Calculated properties

Task: estimate the DFT (r2SCAN) result for Cm2ZrO5 in #15.
Answer: largest altermagnetic splitting between spin-up and spin-down bands 0.14 eV, average altermagnetic spin splitting 0.024 eV and stabilization energy of the best altermagnetic state over the best non-altermagnetic state 0.3 meV per magnetic atom

Q: What does DFT (r2SCAN) give for CrMn3NaTe5 in #40?
A: The largest altermagnetic splitting between spin-up and spin-down bands is 0.41 eV, the average altermagnetic spin splitting is 0.091 eV and the stabilization energy of the best altermagnetic state over the best non-altermagnetic state is 9.5 meV per magnetic atom.

Q: What does r2SCAN+U give for O8Si2V3 in #5?
A: The largest altermagnetic splitting between spin-up and spin-down bands is 0.14 eV, the average altermagnetic spin splitting is 0.024 eV and the stabilization energy of the best altermagnetic state over the best non-altermagnetic state is 4.8 meV per magnetic atom.

Task: estimate the DFT (r2SCAN) result for F2NaO2Ru in #114.
Answer: largest altermagnetic splitting between spin-up and spin-down bands 0.41 eV, average altermagnetic spin splitting 0.137 eV and stabilization energy of the best altermagnetic state over the best non-altermagnetic state 0.0 meV per magnetic atom